First-principles data

r²SCAN+rVV10 predicts that glassy H₅₀Si₃₃N₁₇ (mass density 2.175 g cm⁻³) (remark: a learned potential made the glass) has a Young modulus of 81.2 GPa, a bond length averaged over all bonds of 1.861 Å, a formation energy relative to the pure elements of -0.249 eV atom⁻¹ and a hydrostatic stress (compression positive) of 8.4 GPa.
r²SCAN+U predicts that MoMnSr₂O₆ in I4/m, #87 has a Weiss temperature θW of 18 K.
DFT-r2SCAN gives CaCN₂ in R-3m, #166 a compression modulus of 76 GPa.
r²SCAN+rVV10 gives cubic BaS(100) deposited on orthorhombic GeAsSe(001) a W_sep of 0.35 J/m², a smallest cross-interface atomic separation of 3.29 Å and an interfacial dipole of -0.53 eV.
DFT-r2SCAN gives ZrMgP₂ in R-3m, #166 a perceptual lightness L* of 70, a CIE 1976 a* coordinate of 8, a CIELAB b* of 17 and a CIELAB chroma of 19.
DFT-r2SCAN predicts that ZnPd₅Mn₄ in P4/mmm, #123 has an enthalpy of formation of -0.56 eV atom⁻¹.
DFT-r2SCAN gives Sn₄Al₂Ba₃ in C2/m, #12 a ρλ along the worst axis of 357 ×10⁻¹⁶ Ω m².
DFT-r2SCAN gives tau-boride Co₂₁V₂B₆ a crystallographic density Dx of 8.37 g cm⁻³.
r²SCAN with HSE06 band edges gives an aluminum-on-tin antisite in SnAlSbO₆ in P-31c, #163 (remark: further charges may be stable) a zero-phonon energy for electron capture at a centre of charge 0 of 2.15 eV, an E_rel (e⁻ capture at q = 0) of 1.20 eV, a mean phonon energy of the q → q − 1 electron-capture transition with q = 0 of 63 meV, a lower-bound Huang-Rhys factor for capture of an electron by the defect with charge 0 of 19.2, a classical barrier for electron capture by multiphonon emission at a center of charge 0 of 0.19 eV and a peak emission energy Eem for electron capture at charge 0 (if radiative) of 0.94 eV.
PBEsol, with the gap widened to HSE06's predicts that CdI2-type GeI₂ in P-3m1, #164 (carriers: electrons) has an ε∞ (scissor-corrected to the HSE06 gap) of 7.5 and a static relative permittivity εr with the bandgap opened to match HSE06 of 28.3.
r²SCAN+rVV10 gives PdLaGeP in P4/nmm, #129 a mean density of states in a window of roughly ±0.4 eV centred on EF of 0.458 states/eV per atom.
r²SCAN+U gives Cr(PO4)F in C2/c (at 300 K) a κL ∥ a (within one 100 nm grain) of 5.4 W/m·K, a lattice thermal conductivity κL of an individual 100 nm crystallite along the b axis of 5.1 W/m·K and a single-grain lattice thermal conductivity κl (c axis, 100 nm grain) of 6.1 W/m·K.
DFT-r2SCAN gives Al₄Rh₂La₃ in C2/m, #12 a partial DOS of La 5d states at EF per eV and La atom of 0.97, a partial DOS of La 4f states at EF per eV and La atom of 0.081, a partial DOS of Rh 4d states at EF per eV and Rh atom of 0.38 and a partial DOS of Al 3p states at EF per eV and Al atom of 0.37.
DFT-r2SCAN gives Sc₃Se in Pnma, #62 an interstitial electron count per f.u. of 0.30.
DFT-r2SCAN predicts that BiIn₅Ca₆ in Cmmm, #65 has a partial DOS of Ca 3d states at EF per eV and Ca atom of 0.21, a partial DOS of In 5s states at EF per eV and In atom of 0.063, a partial DOS of In 5p states at EF per eV and In atom of 0.41, a partial DOS of Bi 6s states at EF per eV and Bi atom of 0.042 and a partial DOS of Bi 6p states at EF per eV and Bi atom of 0.21.
r²SCAN+rVV10 predicts that Bi₂Pb₃Te₂Se₄ in R-3m, #166 has an E(VB) − E(VB−1) of 0.34 eV.
DFT-r2SCAN gives MnVNb in Amm2, #38 a Fermi-level density of states of 0.79 per eV per atom.
DFT-r2SCAN predicts that post-perovskite RhCaO₃ has a linear strain along a (%) per 1% increase in volume of 0.27, a percent change in lattice parameter b per 1% change in volume of 0.49 and a relative change in cell parameter c (%) for a relative volume change of 1% of 0.25.
DFT-r2SCAN predicts that Pd6Sb2As in P-62m has an enthalpy of formation of -0.39 eV atom⁻¹.
DFT-r2SCAN gives Pt₂Mg₄LaCa in Amm2, #38 a perceptual lightness L* of 81, a CIE 1976 a* coordinate of 0.00, a CIELAB b* of 6 and a CIELAB chroma of 6.
r²SCAN+rVV10 gives SnCu₄ in R-3m, #166 a magnetic moment of 0.00 μB per atom.
DFT-r2SCAN predicts that Ga₃Hf₂ in P-1, #2 has a crystallographic density Dx of 10.53 g cm⁻³, a nearest-neighbor distance averaged over all atoms of 2.729 Å, an a of 3.736 Å, a unit-cell parameter b of 5.218 Å, a unit-cell parameter c of 5.284 Å and an average of the 9 shortest interatomic distances from the Hf site of 2.924 Å.
r²SCAN+rVV10 predicts that AuPd₃Te₆ in R3, #146 has a small-sphere absorption in water over the 400–700 nm range of 20 μm²/μm³ and a small-sphere absorption in water over the 700–1350 nm range of 5.0 μm²/μm³.
DFT-r2SCAN predicts that hexagonal close-packed Eu has an absorptive part of the interband relative permittivity at 3 eV of 6.9 and an absorptive part of the interband relative permittivity at 5 eV of 2.0.